DFT results

crystal  space group  theory  remark  result  experimental value
rhombohedral Al4C3(0001) with a rhombohedral Bi(0001) overlayer  -  r²SCAN+rVV10  this method failed a lab check: work of separation  work of separation 0.39 J/m²  -
rhombohedral La2Y2Zn3Ga intermetallic  R3m  r²SCAN+SOC  doubtful: it includes the strain energy of another functional's geometry  energy of mixing from La4Zn3Ga and Y4Zn3Ga in the R-3m structure 22.23 meV/atom  -
rhombohedral AgSbSeS  R3m  r²SCAN+rVV10 shifted to the HSE06 gap  -  refractive index at 589 nm (across c) 5.29; refractive index at 589 nm (along c) 3.52  -
orthorhombic Gd2YNi3Al3 intermetallic  Amm2  r2SCAN  -  resistivity times mean free path along worst axis 29.8 ×10⁻¹⁶ Ω m²  -
rhombohedral Ta7Fe6 intermetallic  R-3m  r2SCAN  -  rms displacement along one axis at 0 K (Ta) 0.029 Å; rms displacement along one axis at 0 K (Fe) 0.038 Å  -
hexagonal thulium cobalt boride (Tm2Co7B3)  P6/mmm  r2SCAN  -  volume 11 Å³ per atom  -
Sb2O3  Fd-3m  r²SCAN+rVV10  -  lattice constant a 11.096 Å  a = 11.152 Å (senarmontite, cubic, 299 K)
rhombohedral Co3B7O13I  R3c  r²SCAN+U  -  shear modulus 99.3 GPa; Young's modulus 245 GPa; Poisson ratio 0.24; density 4.33 g/cm³; hydrostatic bulk modulus 155 GPa; universal anisotropy index 0.07  -